HSE06 gives trigonal CaMn2I6 [P-31m] a calculated smallest direct band-gap energy Eg,dir of 3.85 eV and a bandgap calculated with spin–orbit coupling (SOC) of 3.55 eV.